Calculated properties

Within r2SCAN+SOC, p-type transport in LaH3 [#225] (remark: The undoped crystal's own electrons and holes change the coefficient by 10 μV/K or more up to 10¹⁸ per cm³ at 300 K, up to 10¹⁹ at 600 K and up to 10²⁰ at 900 K, and the second set's often at heavier doping and lower temperature too. Those values hang on the gap, and on giving electrons and holes the same relaxation time. r2SCAN usually makes a gap too narrow. HSE06 gives these bands a gap of 0.21 eV) is found to have a Seebeck coefficient at 900 K and a carrier concentration of 1e+18 cm⁻³ of 8 uV/K, a Seebeck coefficient at 900 K and a carrier concentration of 1e+19 cm⁻³ of 29 uV/K and a Seebeck coefficient at 900 K and a carrier concentration of 1e+20 cm⁻³ of 87 uV/K.

P-type transport in Mg2C3 [#12] was studied in HSE06+SOC, where its Seebeck coefficient at 900 K and a carrier concentration of 1e+18 cm⁻³ equals 788 uV/K, its Seebeck coefficient at 900 K and a carrier concentration of 1e+19 cm⁻³ equals 590 uV/K, its Seebeck coefficient at 900 K and a carrier concentration of 1e+20 cm⁻³ equals 394 uV/K and its Seebeck coefficient at 900 K and a carrier concentration of 1e+21 cm⁻³ equals 217 uV/K.

Electrons in Sr2AuN [Cmcm] was studied in HSE06+SOC, where its Seebeck coefficient at 900 K and a carrier concentration of 1e+18 cm⁻³ equals -33 uV/K, its Seebeck coefficient at 900 K and a carrier concentration of 1e+19 cm⁻³ equals -37 uV/K, its Seebeck coefficient at 900 K and a carrier concentration of 1e+20 cm⁻³ equals -72 uV/K and its Seebeck coefficient at 900 K and a carrier concentration of 1e+21 cm⁻³ equals -45 uV/K.

Electrons in Ag2S3 [Fdd2] was studied in HSE06+SOC, where its Seebeck coefficient at 900 K and a carrier concentration of 1e+18 cm⁻³ equals -713 uV/K, its Seebeck coefficient at 900 K and a carrier concentration of 1e+19 cm⁻³ equals -515 uV/K, its Seebeck coefficient at 900 K and a carrier concentration of 1e+20 cm⁻³ equals -321 uV/K and its Seebeck coefficient at 900 K and a carrier concentration of 1e+21 cm⁻³ equals -147 uV/K.

P-type transport in RbSH [#11] was studied in HSE06+SOC, where its Seebeck coefficient at 900 K and a carrier concentration of 1e+18 cm⁻³ equals 787 uV/K, its Seebeck coefficient at 900 K and a carrier concentration of 1e+19 cm⁻³ equals 588 uV/K, its Seebeck coefficient at 900 K and a carrier concentration of 1e+20 cm⁻³ equals 392 uV/K and its Seebeck coefficient at 900 K and a carrier concentration of 1e+21 cm⁻³ equals 210 uV/K.

Holes in Sr3TiO5 [I4/mcm] was studied in r2SCAN+SOC, where its Seebeck coefficient at 900 K and a carrier concentration of 1e+18 cm⁻³ equals 844 uV/K, its Seebeck coefficient at 900 K and a carrier concentration of 1e+19 cm⁻³ equals 646 uV/K, its Seebeck coefficient at 900 K and a carrier concentration of 1e+20 cm⁻³ equals 448 uV/K and its Seebeck coefficient at 900 K and a carrier concentration of 1e+21 cm⁻³ equals 248 uV/K.

Within HSE06+SOC, mobile electrons in Zr3O3N2 [#8] is found to have a Seebeck coefficient at 900 K and a carrier concentration of 1e+18 cm⁻³ of -686 uV/K, a Seebeck coefficient at 900 K and a carrier concentration of 1e+19 cm⁻³ of -488 uV/K, a Seebeck coefficient at 900 K and a carrier concentration of 1e+20 cm⁻³ of -291 uV/K and a Seebeck coefficient at 900 K and a carrier concentration of 1e+21 cm⁻³ of -102 uV/K.

P-type transport in HgBr2 [#164] was studied in HSE06+SOC, where its Seebeck coefficient at 900 K and a carrier concentration of 1e+18 cm⁻³ equals 832 uV/K, its Seebeck coefficient at 900 K and a carrier concentration of 1e+19 cm⁻³ equals 634 uV/K, its Seebeck coefficient at 900 K and a carrier concentration of 1e+20 cm⁻³ equals 437 uV/K and its Seebeck coefficient at 900 K and a carrier concentration of 1e+21 cm⁻³ equals 250 uV/K.

Within r2SCAN+SOC, p-type transport in Ba6TeSe2S3 [#12] is found to have a Seebeck coefficient at 900 K and a carrier concentration of 1e+18 cm⁻³ of 635 uV/K, a Seebeck coefficient at 900 K and a carrier concentration of 1e+19 cm⁻³ of 438 uV/K, a Seebeck coefficient at 900 K and a carrier concentration of 1e+20 cm⁻³ of 245 uV/K and a Seebeck coefficient at 900 K and a carrier concentration of 1e+21 cm⁻³ of 97 uV/K.

Mobile electrons in Ag2HgSiSe2S2 [#5] was studied in HSE06+SOC, where its Seebeck coefficient at 900 K and a carrier concentration of 1e+18 cm⁻³ equals -430 uV/K, its Seebeck coefficient at 900 K and a carrier concentration of 1e+19 cm⁻³ equals -240 uV/K and its Seebeck coefficient at 900 K and a carrier concentration of 1e+20 cm⁻³ equals -102 uV/K.

Mobile electrons in 2H delafossite AgAlO2 was studied in r2SCAN+SOC, where its Seebeck coefficient at 900 K and a carrier concentration of 1e+18 cm⁻³ equals -588 uV/K, its Seebeck coefficient at 900 K and a carrier concentration of 1e+19 cm⁻³ equals -391 uV/K and its Seebeck coefficient at 900 K and a carrier concentration of 1e+20 cm⁻³ equals -202 uV/K.

P-type transport in rocksalt KCl [#225] was studied in r2SCAN+SOC, where its Seebeck coefficient at 900 K and a carrier concentration of 1e+18 cm⁻³ equals 884 uV/K, its Seebeck coefficient at 900 K and a carrier concentration of 1e+19 cm⁻³ equals 686 uV/K, its Seebeck coefficient at 900 K and a carrier concentration of 1e+20 cm⁻³ equals 488 uV/K and its Seebeck coefficient at 900 K and a carrier concentration of 1e+21 cm⁻³ equals 295 uV/K.

Holes in CsTcO4 [Pnma] was studied in r2SCAN+SOC (remark: The holes are so heavy that they may hop rather than move in bands, which the calculation assumes), where its Seebeck coefficient at 900 K and a carrier concentration of 1e+18 cm⁻³ equals 914 uV/K, its Seebeck coefficient at 900 K and a carrier concentration of 1e+19 cm⁻³ equals 716 uV/K, its Seebeck coefficient at 900 K and a carrier concentration of 1e+20 cm⁻³ equals 517 uV/K and its Seebeck coefficient at 900 K and a carrier concentration of 1e+21 cm⁻³ equals 319 uV/K.

P-type transport in Tl2Pt2O7 [#227] was studied in HSE06+SOC, where its Seebeck coefficient at 900 K and a carrier concentration of 1e+18 cm⁻³ equals 691 uV/K, its Seebeck coefficient at 900 K and a carrier concentration of 1e+19 cm⁻³ equals 494 uV/K, its Seebeck coefficient at 900 K and a carrier concentration of 1e+20 cm⁻³ equals 300 uV/K and its Seebeck coefficient at 900 K and a carrier concentration of 1e+21 cm⁻³ equals 135 uV/K.

Within r2SCAN+SOC, electrons in Y3ScO6 [Ia-3] is found to have a Seebeck coefficient at 900 K and a carrier concentration of 1e+18 cm⁻³ of -596 uV/K, a Seebeck coefficient at 900 K and a carrier concentration of 1e+19 cm⁻³ of -398 uV/K, a Seebeck coefficient at 900 K and a carrier concentration of 1e+20 cm⁻³ of -209 uV/K and a Seebeck coefficient at 900 K and a carrier concentration of 1e+21 cm⁻³ of -59 uV/K.

Within HSE06+SOC, p-type transport in CaZrO3 [#161] is found to have a Seebeck coefficient at 900 K and a carrier concentration of 1e+18 cm⁻³ of 907 uV/K, a Seebeck coefficient at 900 K and a carrier concentration of 1e+19 cm⁻³ of 709 uV/K, a Seebeck coefficient at 900 K and a carrier concentration of 1e+20 cm⁻³ of 511 uV/K and a Seebeck coefficient at 900 K and a carrier concentration of 1e+21 cm⁻³ of 313 uV/K.